Simulation summary

Ba$_{3}$H$_{4}$S$_{5}$ (#164) by r²SCAN+rVV10 shifted to the HSE06 gap -> long-wavelength index of refraction 1.86, optical permittivity ε$_{opt}$ 3.47, refractive index at 589 nm 1.92, long-wavelength Δn 0.035, birefringence at a wavelength of 589 nm 0.050, Abbe number 21
B$_{6}$FLiO$_{9}$ (#33) by r²SCAN shifted to the HSE06 gap -> long-wavelength index of refraction 1.52, optical permittivity ε$_{opt}$ 2.30, refractive index at 589 nm 1.53, long-wavelength Δn 0.053, birefringence at a wavelength of 589 nm 0.054, Abbe number 85
Eu2OsH6 (Fm-3m) by r²SCAN shifted to the HSE06 gap -> long-wavelength index of refraction 2.39, optical permittivity ε$_{opt}$ 5.69, refractive index at 589 nm 2.95, direct absorption onset at α = 1 μm⁻¹ 2.16 eV, calculated onset energy in excess of the band gap E$_{g}$ 0.09 eV, direct absorption onset at α = 10 μm⁻¹ 2.27 eV
AlAs$_{2}$K$_{2}$Na (#72) by r²SCAN+rVV10 shifted to the HSE06 gap -> long-wavelength index of refraction 2.51, optical permittivity ε$_{opt}$ 6.29, refractive index at 589 nm 2.87, long-wavelength Δn 0.106, birefringence at a wavelength of 589 nm 0.152, direct absorption onset at α = 1 μm⁻¹ 2.22 eV
Sr2CrWO6 (P21/c) by r²SCAN+U shifted to the HSE06 gap -> long-wavelength index of refraction 2.48, optical permittivity ε$_{opt}$ 6.17, refractive index at 589 nm 2.00, long-wavelength Δn 0.142, birefringence at a wavelength of 589 nm 0.306, direct absorption onset at α = 1 μm⁻¹ 1.39 eV
Li$_{3}$MnO$_{4}$ (#31) by r²SCAN+U shifted to the HSE06 gap -> long-wavelength index of refraction 1.91, optical permittivity ε$_{opt}$ 3.63, refractive index at 589 nm 1.97, long-wavelength Δn 0.012, birefringence at a wavelength of 589 nm 0.016, Abbe number 19
CaCl$_{6}$CsDy (#149) by r²SCAN+rVV10 shifted to the HSE06 gap -> long-wavelength index of refraction 1.60, optical permittivity ε$_{opt}$ 2.57, refractive index at 589 nm 1.62, long-wavelength Δn 0.004, birefringence at a wavelength of 589 nm 0.004, Abbe number 45
RbTlGa2Br8 (R-3) by r²SCAN+rVV10 shifted to the HSE06 gap -> long-wavelength index of refraction 1.85, optical permittivity ε$_{opt}$ 3.44, refractive index at 589 nm 1.90, long-wavelength Δn 0.016, birefringence at a wavelength of 589 nm 0.020, Abbe number 25
BaDy$_{2}$NiO$_{5}$ (#71) by r²SCAN+U shifted to the HSE06 gap -> long-wavelength index of refraction 2.02, optical permittivity ε$_{opt}$ 4.09, refractive index at 589 nm 2.06, long-wavelength Δn 0.033, birefringence at a wavelength of 589 nm 0.037, Abbe number 36
CdRuCl6 (C2/m) by r²SCAN+rVV10 shifted to the HSE06 gap -> long-wavelength index of refraction 1.99, optical permittivity ε$_{opt}$ 3.98, refractive index at 589 nm 2.21, long-wavelength Δn 0.156, birefringence at a wavelength of 589 nm 0.307, direct absorption onset at α = 1 μm⁻¹ 2.08 eV
Cs2VF6 (Immm) by r²SCAN+U shifted to the HSE06 gap -> long-wavelength index of refraction 1.51, optical permittivity ε$_{opt}$ 2.28, refractive index at 589 nm 1.52, long-wavelength Δn 0.014, birefringence at a wavelength of 589 nm 0.015, Abbe number 55
C8H4Cl2N2 (C2/c) by r²SCAN+rVV10 shifted to the HSE06 gap -> long-wavelength index of refraction 1.94, optical permittivity ε$_{opt}$ 3.77, refractive index at 589 nm 2.04, long-wavelength Δn 0.754, birefringence at a wavelength of 589 nm 0.901, Abbe number 12